At the optPBE-vdW level, Ba2LaAcO4I2 (space group Amm2) shows a volume of the conventional unit cell of 541.8 Å³ and a number of formula units Z of 2.

According to optPBE-vdW, In2Ga3N2As3 (space group Imm2) has a cell volume V (Z = 2) of 411.0 Å³.

According to r2SCAN, LiHf3Re2 (space group P4/nmm) has a conventional cell volume (12 atoms) of 209.6 Å³ and a volume per atom of 17.47 Å³.

According to PET-OMat-S (machine-learned potential), Fe6Al2SnSi3 (space group P3m1) has a unit-cell volume of 169.9 Å³, a number of formula units Z of 1 and a volume per atom of 14.16 Å³.

At the HSE06 level, Pb2MgN6C6O6 (space group R-3) shows a unit-cell volume (hexagonal axes, 63 atoms) of 690.5 Å³.

According to r2SCAN, Y2Rh3Ga (space group R-3m) has a conventional cell volume (hexagonal axes, 18 atoms) of 319.1 Å³.

At the r2SCAN+U+rVV10 level, Sr2CrO3Br (space group P4/nmm) shows a unit cell volume of 229.9 Å³ and a number of atoms in the cell of 14.

According to PBE, BaPbHf2O6 (space group P4/mmm) has a volume of the conventional unit cell (10 atoms) of 146.9 Å³.